First-principles data

1. MnAs on GaSb(001): r²SCAN with HSE06 band edges (remark: this method failed a lab check: a barrier's change between two contacts on one III–V crystal; this method failed a lab check: a barrier's change between two nitrides or other such compounds on Si or Ge) electron barrier height 0.41 eV, hole barrier height 0.13 eV
2. BaAgSb (R3m): r²SCAN+rVV10 average partial charge on barium by Bader partitioning 1.32 e, average partial charge on silver by Bader partitioning -0.36 e, average partial charge on antimony by Bader partitioning -0.96 e
3. Y4AgIn (P4/mmm): DFT (r2SCAN) In 5p electron count per atom (filled states) 2.3, In 5p-band center vs. EF (occupied states) -1.92 eV
4. MgPd2Ga4 (P42/mnm): DFT (r2SCAN) ħω_p 4.82 eV, Fermi-surface rms average of vF 7.06 ×10⁵ m/s, product of electrical resistivity ρ and carrier mean free path λ 15.9 ×10⁻¹⁶ Ω m², lowest free-carrier plasma energy 4.80 eV, plasma frequency along the direction where it is highest 4.86 eV, best-axis ρλ 15.4 ×10⁻¹⁶ Ω m²
5. MoCrNiRu (Pmmm): DFT (r2SCAN) mean local plus induced spin moment per Cr atom 1.22 μ_B
6. La3Cu(1 0 0) (Pnma), t_film = 7.0 Å: DFT-PBEsol surface formation energy 0.93 J m⁻²
7. Si1−xGex (x = 0.1875)/Si1−xGex (x = 0.34375) heterojunction, strained to Si0.75Ge0.25 (001): HSE06 + spin-orbit coupling conduction-band offset (Si0.65625Ge0.34375 minus Si0.8125Ge0.1875) 0.127 eV, valence-band offset (Si0.8125Ge0.1875 minus Si0.65625Ge0.34375) -0.138 eV, theoretical band gap of Si0.8125Ge0.1875 1.007 eV, theoretical band gap of Si0.65625Ge0.34375 0.996 eV
8. Ca5As4P4 (C2/m): r²SCAN + spin-orbit coupling valence-band spin splitting 0.00 meV, VB spin-splitting coefficient α 0.00 eV Å, CB spin splitting 0.00 meV, conduction band spin splitting parameter αc 0.00 eV Å
9. La2YMg3Ir2Pt (Amm2): DFT (r2SCAN) first-neighbor distance r(Mg–Pt) 2.70 Å, first-neighbor distance r(Mg–Ir) 2.83 Å, first-neighbor distance r(Y–Pt) 3.01 Å, first-neighbor distance r(La–Ir) 3.02 Å
10. ordered Ga0.25Al0.75As0.25P0.75 (P3m1): hybrid DFT (HSE06) theoretical Eg 2.04 eV
11. BaZr(PO4)2 (P-3): DFT (r2SCAN) energy above the ground-state hull 0.0 meV/atom, E_coh per atom 6.18 eV per atom, density 3.96 g/cm3
12. ZrNi8Zn3 (P3m1), aluminum at the zinc position (next to 12 Ni, 1 Zn and 3 Zr), 1/9 substitution: DFT (r2SCAN) unit cell dimension a 4.705 Å, c 7.655 Å, ⟨dNN⟩ (dopant site, 16-fold coordination) 2.801 Å, change in average atomic volume 0.116 %